Simulation summary

Task: estimate the r2SCAN+rVV10 result for BiCu2InTe4 in P1.
Answer: mean atomic volume 29.4 Å3/atom

Task: estimate the MS-B86bl result for Lu2BiSbO6 in R3 ((0001)-plane biaxial strain: -0.5%).
Answer: mean atomic volume 17.2 Å3/atom

Q: What does DFT (r2SCAN) give for K2LiTiP2 in Ibam?
A: The mean atomic volume is 23.9 Å3/atom.

Task: estimate the DFT-PBEsol result for Pt2AgAu in P2/m.
Answer: mean atomic volume 15.8 Å3/atom